Simulation summary

DFT-r2SCAN run on Mn3Ni2 (P4/mmm) finished: CIELAB lightness L* = 74, a* value = 2, b* (CIELAB color) = 8, chroma in the CIE L*a*b* colour space = 8
DFT-r2SCAN run on LaY7O12 (I212121) finished: Fröhlich α (electrons) = 2.03, Eb (electron polaron) = 149 meV, e⁻ polaron eff. mass = 0.89 m_0, Fröhlich polaron coupling constant for holes = 6.12, average energy of the polar longitudinal-optic modes = 71 meV
r2SCAN+U run on Co4AmO8 (C2/m) finished: N(EF) with SOC = 0.26 per eV per atom
DFT-r2SCAN run on YPtAl11 (C2/m) finished: width of the hyperbolic frequency range = 0.00 eV, average interband ε₂ between 800 and 2500 nm = 88
DFT-r2SCAN run on Sc2CuSn6 (Cmmm) finished: ΔEf = -0.3 eV atom⁻¹
r2SCAN+U run on SrFe(SeO4)2 (P-1) finished: second-order elastic constant C45 = 1.3 GPa, second-order elastic constant C46 = -1.4 GPa, second-order elastic constant C56 = -9.5 GPa
DFT-r2SCAN run on Pd3PtBi2 (Immm) finished: ⟨V_Bader⟩(Pd) = 17.4 Å^3, ⟨V_Bader⟩(Pt) = 18.7 Å^3, ⟨V_Bader⟩(Bi) = 22.2 Å^3
DFT-r2SCAN run on Hf3ZrGa2 (Fmm2) finished: volume = 20 Å^3/atom
r2SCAN+rVV10 run on glassy Ge0.32Sb0.16Te0.21Se0.31 (remark: a learned potential made the glass) finished: average Born effective charge of Ge = 2.16 e, average Born effective charge of Sb = 2.43 e, average Born effective charge of Se = -2.25 e, average Born effective charge of Te = -1.81 e
r2SCAN with HSE06 band edges run on ScVO2(SeO3)2 (P21/c), Cr_Sc center finished: zero-phonon line for electron capture in charge state +1 = 3.02 eV, dFC (electron capture, initial charge state +1) = 0.81 eV, average phonon energy ⟨ħω⟩ for electron trapping at a defect of charge +1 = 78 meV, lower limit on the Huang–Rhys factor for electron capture by a center of charge +1 = 10.4, classical nonradiative multiphonon (NMP) barrier for electron capture in charge state +1 = 1.51 eV, PL peak position for radiative electron capture by the +1 charge state = 2.21 eV
PBEsol+DMFT at 600 K with a fixed double counting, paramagnetic run on V3Ni20B6 (Fm-3m), double counting: fixed, bands: pbesol, kelvin: 600 finished: paramagnetic DMFT band gap = 0.0 eV, m*/m_band (DMFT) = 1.38, coefficient of the T-linear electronic heat capacity per formula unit in DMFT = 81.3 mJ/(mol K²), maximum persistent local magnetic moment along one axis in the paramagnetic state (DMFT) = 0.40 μ_B, largest DMFT instantaneous on-site magnetic moment (z component) = 1.97 μ_B
DFT-r2SCAN run on Cd3Sn (P4/mmm), on the lattice of In3Sn (remark: doubtful) finished: D(E) averaged from about 0.2 eV below to about 0.2 eV above EF = 0.460 states/eV per atom, mean Fermi speed = 11.79 10⁵ m/s
r2SCAN+rVV10 with HSE06 band edges run on Au2O(SeO3)2 (Pba2), Cl_O center, 2a (0, 0, 0.69) finished: donor level (+/0) above Ev = 1.90 eV, donor level (+/0) below Ec = 1.09 eV, acceptor level (0/-) above Ev = 2.41 eV, acceptor level (0/-) below Ec = 0.59 eV
DFT-r2SCAN run on indium gallium zinc oxide (P2/m), V_Zn–Li_Zn pair, compositionally ordered alloy finished: minimum computed energy of the pair at 4.61 Å relative to the pair at its shortest separation (total charge -3) = -0.16 eV, minimum computed energy of the pair at 4.68 Å relative to the pair at its shortest separation (total charge -3) = -0.11 eV
DFT-r2SCAN run on Pd4AgAl (P4/mmm) finished: volume-normalised absorption cross-section of a small spherical particle in water over 400–700 nm = 21 μm²/μm³, volume-normalised absorption cross-section of a small spherical particle in water over 700–1350 nm = 5.7 μm²/μm³
PBE0 run on zirconium(IV) silicate (I41/amd), Y_Zr center finished: donor level (+/0) above Ev = 0.41 eV, acceptor level (0/-) above Ev = 0.66 eV
DFT-HSE06 run on C8H4N4S2 (P21/c) finished: theoretical minimum vertical gap between the valence and conduction bands = 2.69 eV, theoretical band gap including spin-orbit coupling = 2.69 eV
DFT-r2SCAN run on Sc4SiSe3 (I4/mmm) finished: pressure coefficient of the highest-frequency mode = 3.8 cm-1/GPa, Grüneisen parameter of the highest-frequency mode = 0.88, minimum mode Grüneisen parameter γ_min (ω ≥ 50 cm-1) = -0.1, bulk modulus = 84 GPa
DFT-r2SCAN run on Sr8Al7 (P213) finished: partial DOS of Sr 4d states at EF per eV and Sr atom = 0.18, partial DOS of Al 3p states at EF per eV and Al atom = 0.13
r2SCAN with HSE06 band edges run on strontium orthogermanate (Fddd), C_O center, in the growth environment that most promotes this defect (remark: further charges may be stable) finished: formation energy with the Fermi level at midgap = 4.24 eV
DFT-r2SCAN run on TiTaFeIr (F-43m) finished: volume-normalised absorption cross-section of a small spherical particle in water over 400–700 nm = 11 μm²/μm³, volume-normalised absorption cross-section of a small spherical particle in water over 700–1350 nm = 3.9 μm²/μm³
DFT-r2SCAN run on Mg2Zn2SeTe3 (Cm) finished: me* = 0.18 m_0
DFT-r2SCAN run on SrPd8P2 (C2/m) finished: main component Vzz of the EFG tensor at Sr = -2.55 ×10²¹ V/m², Sr-site field-gradient asymmetry parameter = 0.01, modulus of the strontium nuclear quadrupole coupling e²Qq/h = 18.8 MHz, max. NQR freq. (Sr) = 3.13 MHz, main component Vzz of the EFG tensor at P = 2.74 ×10²¹ V/m², P-site field-gradient asymmetry parameter = 0.93
DFT-r2SCAN run on HfZr3P4 (Pm-3m) finished: number of 5d electrons per hafnium atom in filled states = 3.1, number of 4d electrons per zirconium atom in filled states = 3.1, normalized first moment of the occupied Zr 4d projected density of states about EF = -3.66 eV, number of 3p electrons per phosphorus atom in filled states = 3.8, normalized first moment of the occupied P 3p projected density of states about EF = -4.29 eV